DFT results

La₄Sn₂O (I4/mmm, #139) / r2SCAN / compression modulus 62 GPa
CdSnSb2 (I-42d), +2.4% biaxial strain in the (100) plane, other dimensions held / PET-MAD-S 1.6+D3(BJ) (machine-learned potential) / softest optical mode frequency at q = 0 (negative if unstable) 44.72 cm^-1
BaRuGa₃(310) slab (Pm3̄m, #221) / r2SCAN / γ_surf 1.06 J/m^2
Rh₄AuZn₅ (P4/mmm, #123) / r2SCAN / imaginary part of the interband dielectric function at 3 eV 9.6 / imaginary part of the interband dielectric function at 5 eV 5.6
As (Pm-3m) / r2SCAN / ε_1 at 633 nm -56 / optical dielectric constant (imaginary part, 633 nm) 16
MgHg₂ZnSe₄ (P4̄2m, #111) / HSEsol / calculated E_g (direct) 1.159 eV / m_h* (harmonic average over directions) 0.222 m_0
K2Ca3Si3O10 (P-1) / HSE06 / calculated band gap E_g 5.83 eV
MgHg₃Se₂Te₂ (Cmmm, #65) / BEEF-vdW / calculated band gap E_g 0.00 eV
Ag₂InGaSe₂Te₂ (C2, #5), biaxial ε_∥ = +1%, (001) plane / PBEsol (remark: doubtful: the gap is so narrow that the bands may be crossed or inverted) / calculated band gap E_g 0.11 eV
FrKSnS3 (C2/m) / r2SCAN+rVV10 / ⟨q_Bader⟩(Fr) 0.82 e / ⟨q_Bader⟩(K) 0.84 e / ⟨q_Bader⟩(Sn) 1.55 e / ⟨q_Bader⟩(S) -1.07 e
Ru₅InSi₄ (P4/mmm, #123) / r2SCAN / electronic density of states at the Fermi level N(E_F) 0.20 per eV per atom
K₂RuO₃(OH)₂ (P2₁2₁2₁, #19) / r2SCAN / hydrogen 1s occupation number per atom 0.3 / occupied H 1s band centre relative to the VBM -6.11 eV
CrRh5 (Cmmm) / r2SCAN / magnetic moment 0.16 μ_B/atom
Mn3Pb3Se5Te (P3m1) / PBEsol / mean atomic volume 24.0 Å³ per atom
Y2ScN3 (P-3m1), at 600 K / r2SCAN / frequency below which phonons contribute 50% of κ_L 124 cm^-1 / frequency below which phonons contribute 90% of κ_L 361 cm^-1
CCl₃F₃Ge (C2/m, #12) / r2SCAN+D3(BJ) (remark: doubtful) / conduction-band effective mass 2.42 m_0
NaLiNpBr₆ (P3̄1c, #163) / r2SCAN+rVV10 / density of states effective mass for electrons 22 m_0 / effective density of states in the conduction band at 300 K 2.5e+21 cm⁻³ / splitting between the lowest CB and the next like-spin CB 0.00 eV / effective hole mass 28 m_0 / valence-band density-of-states effective mass 11 m_0 / effective density of states in the valence band at 300 K 9.4e+20 cm⁻³
HfPdCu2 (Pmmn) / r2SCAN / product of resistivity and electron mean free path along the least favourable axis 19.8 ×10⁻¹⁶ Ω m²
beta-Ga₂Se₃ (Cc, #9), mobile holes (h⁺) / r2SCAN with spin–orbit coupling / maximum PF/τ at 300 K 7.9 ×10¹⁰ W/(m K² s) / maximum PF/τ at 600 K 19 ×10¹⁰ W/(m K² s) / maximum PF/τ at 900 K 26 ×10¹⁰ W/(m K² s)
CdSiAsP (Cc) / HSE06 / calculated minimum direct energy gap 1.82 eV / calculated band gap with SOC 1.80 eV
Mg₂Cr₃O₈ (P6₃mc, #186) / r2SCAN+U / theoretical density 4.09 g/cc / formation energy ΔE_cp relative to the most competing phases 72 meV per atom
CaY₂Zn₂Au (I4mm, #107) / PBEsol / compression modulus 61 GPa
CaV₂O₆ (C2/m, #12), Si replacing vanadium (Si_{V}) / r2SCAN with HSE06 band edges (remark: further charges may be stable) / zero-phonon transition energy for electron capture by the q = 0 defect 2.32 eV / d_FC (electron capture, initial charge state 0) 1.12 eV / average phonon energy ⟨ħω⟩ for electron trapping at a defect of charge 0 65 meV / lower limit of the Huang-Rhys parameter for electron capture at q = 0 17.1 / configuration-coordinate crossing-point barrier for electron capture by the 0 charge state 0.32 eV / PL peak position for radiative electron capture by the 0 charge state 1.20 eV
Mn₃Ni₇ (C2/m, #12) / r2SCAN (remark: not the ground state) / mean density of states in a window of roughly ±0.2 eV centred on E_F 0.494 states/eV per atom / degree of spin polarisation around E_F -34.66 % / highest spin moment of any atom 3.663 μ_B
orthorhombic CuS, mobile holes (h⁺) / r2SCAN with spin–orbit coupling (remark: The undoped crystal's own electrons and holes change the coefficient by 10 μV/K or more up to 10²¹ per cm³ at 300 K, up to 10²¹ at 600 K and up to 10²¹ at 900 K, and the second set's often at heavier doping and lower temperature too. Those values hang on the overlap, and on giving electrons and holes the same relaxation time. r2SCAN can close a real gap. HSE06 gives these bands no gap) / S (300 K, doping 1e+18 cm⁻³) 8 uV/K / S (300 K, doping 1e+19 cm⁻³) 8 uV/K / S (300 K, doping 1e+20 cm⁻³) 8 uV/K / S (300 K, doping 1e+21 cm⁻³) 7 uV/K
Ba₂Pd₂In₃ (C2/m, #12) / r2SCAN / C_abs/V of a small sphere in water (400–700 nm) 23 μm²/μm³ / C_abs/V of a small sphere in water (700–1350 nm) 6.9 μm²/μm³
Ni₂ZrGa (P6₃/mmc, #194) / r2SCAN / imaginary part of the interband dielectric function at 3 eV 16 / imaginary part of the interband dielectric function at 5 eV 9.9
Sr2SbH (P4/nmm) / r2SCAN+rVV10 / one-dimensional r.m.s. amplitude of vibration of strontium atoms at 0 K 0.045 angstrom / one-dimensional r.m.s. amplitude of vibration of antimony atoms at 0 K 0.040 angstrom / one-dimensional r.m.s. amplitude of vibration of hydrogen atoms at 0 K 0.143 angstrom
C19H15ClN2O (P-1) / r2SCAN+rVV10 / EFG V_zz (O) 13.0 ×10²¹ V/m² / O quadrupolar asymmetry parameter η_Q 0.38 / abs(C_Q) for O 8.02 MHz / highest pure quadrupole resonance frequency of oxygen 2.34 MHz / EFG V_zz (Cl) 35.0 ×10²¹ V/m² / Cl quadrupolar asymmetry parameter η_Q 0.07
LaBiCu₂O₂Se₂ (P4mm, #99), Mg replacing Cu (MgCu), at the chemical potential limit most favorable to the defect / r2SCAN with HSE06 band edges / formation energy (E_F = E_g/2) 1.99 eV
monolayer GaSe on NbS2 / r2SCAN+rVV10 / ideal work of separation (unrelaxed) 0.265 J/m^2 / equilibrium interlayer distance d_eq 3.34 angstrom / work function Φ of the contact 6.29 eV / vacuum level (VL) shift due to the added sheet -0.552 eV
ordered Mg₀.₈Hg₀.₂S (R3m, #160) / r2SCAN (remark: signs depend on the cell's orientation) / piezoelectric tensor component e15 0.18 C/m2 / piezoelectric tensor component e22 0.33 C/m2 / piezoelectric tensor component e31 0.19 C/m2 / piezoelectric tensor component e33 -0.40 C/m2